{"formula": "Al₄PAsSb₂", "sg": "P3m1", "xc": "PBEsol", "unit cell volume (8 atoms) [Å³]": 201.7}
{"formula": "H4MnAs3NS6", "sg": "R3", "xc": "PET-OMat-S (machine-learned potential)", "conventional cell volume (hexagonal axes, 45 atoms) [Å³]": 837.4}
{"formula": "Sr₂MgAlN₃", "sg": "Pc", "xc": "r²SCAN", "unit cell volume (14 atoms) [Å³]": 267.0}
{"formula": "K₂Ag₂SiGeO₆", "sg": "C2", "xc": "r²SCAN", "unit cell volume (24 atoms) [Å³]": 347.7, "volume per atom [Å³]": 14.49}
{"formula": "MgCdZn3Te5", "sg": "Imm2", "xc": "PET-MAD-S 1.6 (machine-learned potential)", "unit cell volume (20 atoms) [Å³]": 615.2}
{"formula": "Mn7Ga2O6", "sg": "C2/m", "xc": "r²SCAN", "unit cell volume [Å³]": 368.2, "number of formula units Z": 2, "volume per atom [Å³]": 12.27}
{"formula": "Ca4Au5In", "sg": "P4/mmm", "xc": "r²SCAN", "unit-cell volume (10 atoms) [Å³]": 228.1}
{"formula": "ScOI", "sg": "C2/m", "xc": "r2SCAN+D3(BJ)-ATM", "volume of the conventional unit cell (Z = 8) [Å³]": 539.2}
{"formula": "Li2Mn3Cl8", "sg": "Cmce", "xc": "r2SCAN+U", "unit cell volume [Å³]": 1164, "number of atoms in the cell": 52}
{"formula": "HfTiCu", "sg": "P4/nmm", "xc": "r2SCAN+SOC", "unit cell volume (Z = 2) [Å³]": 100.8}
{"formula": "Na2Zn3(SeO3)4", "sg": "C2/c", "xc": "rVV10", "cell volume (84 atoms) [Å³]": 1215}
{"formula": "cubic CsPbBr₃", "sg": "Pm3̄m", "xc": "PBE+D3(BJ)", "unit cell volume (Z = 1) [Å³]": 211.0}
{"formula": "Bi2PtO2", "sg": "I4/mmm", "xc": "r2SCAN+rVV10", "unit cell volume [Å³]": 171.0, "number of atoms in the cell": 10}
{"formula": "HgSe", "sg": "Pmma", "xc": "r2SCAN+rVV10", "conventional cell volume [Å³]": 591.8, "number of atoms in the cell": 20}
{"formula": "B2 LiAu", "xc": "PW91", "unit cell volume (2 atoms) [Å³]": 30.50}
{"formula": "CsZnAs", "sg": "C2/m", "xc": "r²SCAN", "unit cell volume [Å³]": 397.6, "number of formula units Z": 4, "volume per atom [Å³]": 33.14}